Simulation summary

Within r2SCAN with HSE06 band edges, a nitrogen substitutional on oxygen in BaIn$_2$O$_4$ (P2$_1$/c) (4e Wyckoff site, (x, y, z) = (0.46, 0.6, 0.19)) is found to have a 0–0 transition energy for hole capture starting from charge state -1 of 1.60 eV and a classical barrier for nonradiative hole capture in charge state -1 of 0.13 eV.
Within r2SCAN with HSE06 band edges, a gallium-site vacancy in BaSr$_2$GaO$_4$F (I4/mcm) is found to have a zero-phonon line (ZPL) for electron capture at q = -2 of 3.07 eV, a d$_{FC}$ (electron capture, initial charge state -2) of 1.12 eV, an average phonon energy ⟨ħω⟩ for electron trapping at a defect of charge -2 of 44 meV, a lower bound on the HR factor for electron capture at charge -2 of 25.5, a configuration-coordinate crossing-point barrier for electron capture by the -2 charge state of 0.85 eV and a vertical emission energy for radiative electron capture by the -2 state of 1.95 eV.
Within r2SCAN with HSE06 band edges, a bismuth self-interstitial in YBi(PO$_4$)$_2$ (I-4m2) (remark: further charges may be stable) is found to have a 0–0 transition energy for hole capture starting from charge state +1 of 3.19 eV, a relaxation energy for hole capture in charge state +1 of 1.01 eV, an average vibrational quantum for hole capture by a center of charge +1 of 55 meV, a lower bound on the electron–phonon coupling strength (Huang–Rhys S) for hole capture at defect charge +1 of 18.1 and a photoluminescence peak energy for radiative recombination of a valence-band hole with the defect in charge state +1 of 2.18 eV.
Within r2SCAN with HSE06 band edges, a carbon substitutional on oxygen in β-antimony tetroxide (C2/c) (Wyckoff position 8f (0.19, 0.45, 0.68)) is found to have a zero-phonon line (ZPL) for electron capture at q = 0 of 1.82 eV, a d$_{FC}$ (electron capture, initial charge state 0) of 0.83 eV, an average phonon energy ⟨ħω⟩ for electron trapping at a defect of charge 0 of 49 meV, a lower bound on the HR factor for electron capture at charge 0 of 17.1, a configuration-coordinate crossing-point barrier for electron capture by the 0 charge state of 0.30 eV and a vertical emission energy for radiative electron capture by the 0 state of 0.99 eV.